Crystal; Symmetry; Theory; Result
tetragonal AcNiSi3; I-4m2, #119; PBEsol; conventional cell volume (10 atoms) 176.2 Å³
tetragonal CaPt2Si2; P4/nmm, #129; r2SCAN; "unit cell volume 173.7 Å³; number of formula units Z 2"
As4SeS; P-3m1; vdW-DF; "cell volume V (12 atoms) 304.4 Å³; volume per atom 25.36 Å³"
orthorhombic TaSnW2S8; Pmm2, #25; LDA; "cell volume (12 atoms) 220.6 Å³; volume per atom 18.38 Å³"
CrB-type YGe; -; PET-OMat-S (machine-learned potential); unit-cell volume (Z = 4) 183.7 Å³
tetragonal Mg5CrNi2O8; P4/mmm, #123; r2SCAN; conventional cell volume (16 atoms) 149.5 Å³
ZrTaN; P4/mmm; r2SCAN; "conventional cell volume 212.7 Å³; number of atoms in the cell 15"
SrCu4P2; R-3m; r2SCAN; conventional cell volume (hexagonal axes, Z = 3) 328.2 Å³